First-principles data

According to r2SCAN shifted to the HSE06 gap, Pu2H4Se (space group R-3m) has a real part of the refractive index at 589 nm with the electric field perpendicular to c of 2.92 and an index of refraction for c-polarized light (589 nm) of 2.76.
At the HSE06+BSE level, HfZrO4 (space group Cmmm) (+1% biaxial strain in the (100) plane) shows a binding energy of the first direct exciton of 0.436 eV and a n(589 nm) with excitonic effects of 2.216.